First-principles data

| compound | symmetry | functional | remark | bulk over shear modulus | longitudinal sound speed [km/s] | transverse sound speed [km/s] | mean sound speed [km/s] | Debye temperature [K] | minimum lattice thermal conductivity [W/(m K)] |
|---|---|---|---|---|---|---|---|---|---|
| Sr6In2N | Fm-3m, no. 225 | r2SCAN | metallic, and in good metals electrons carry most of the heat | 1.58 | 3.44 | 2.01 | 2.23 | 204 | 0.39 |
| Pd(AsF6)2 | P-1, no. 2 | r2SCAN+rVV10 | - | 2.12 | 2.86 | 1.54 | 1.72 | 219 | 0.61 |